According to r2SCAN+D4, MgBaOPo in #186 has a volume of the conventional unit cell of 226.3 Å³, a number of atoms in the cell of 8 and a volume per atom of 28.28 Å³.
According to r2SCAN, CaBaGe in #62 has a volume of the conventional unit cell (12 atoms) of 400.2 Å³.
At the r2SCAN+rVV10 level, ordered Cd0.25Hg0.75S in #221 shows a volume of the conventional unit cell (8 atoms) of 165.5 Å³.
At the PBEsol level, Li2B2SeS3 in #5 shows a volume of the conventional unit cell of 242.4 Å³ and a number of formula units Z of 2.
According to r2SCAN, NaBa4Al2B8O18Cl3 in P42nm has a volume of the conventional unit cell (Z = 2) of 1004 Å³.
According to r2SCAN, CoAgSeS in #8 has a volume of the conventional unit cell of 445.1 Å³ and a number of formula units Z of 6.
At the r2SCAN level, NaCa2N in P-3m1 shows a volume of the conventional unit cell (Z = 2) of 213.1 Å³.
According to r2SCAN+U, mullite-type Al2Ga2Bi2O9 has a volume of the conventional unit cell of 377.7 Å³ and a number of atoms in the cell of 30.